Computed values

CuSbTe2 (space group Pnma) (temperature: 300) was studied in Boltzmann equation in r2SCAN+rVV10, where its mean relative phonon linewidth at room temperature (BTE, r2SCAN) equals 2.78 % and its coherence fraction κ_C/(κ_P + κ_C) at room temperature from r2SCAN BTE calculations equals 7.32 %. Cs2BiVO6 (space group Pnma) (temperature: 300) was studied in Boltzmann equation in r2SCAN, where its mean relative phonon linewidth at room temperature (BTE, r2SCAN) equals 5.44 % and its coherence fraction κ_C/(κ_P + κ_C) at room temperature from r2SCAN BTE calculations equals 24.61 %. Cu2MgBr4 (space group I-42m) was studied in Boltzmann equation in r2SCAN, where its mean relative phonon linewidth at room temperature (BTE, r2SCAN) equals 6.54 %. Within Boltzmann equation in r2SCAN, CsScIBr3 (space group P21/c) (temperature: 300) is found to have a mean relative phonon linewidth at room temperature (BTE, r2SCAN) of 10.45 %. FeAlN2 (space group P-4m2) was studied in Boltzmann equation in r2SCAN, where its mean relative phonon linewidth at room temperature (BTE, r2SCAN) equals 0.30 %. K10Zn4Ge4Se3S14 (space group Imm2) was studied in Boltzmann equation in r2SCAN, where its mean relative phonon linewidth at room temperature (BTE, r2SCAN) equals 8.34 %.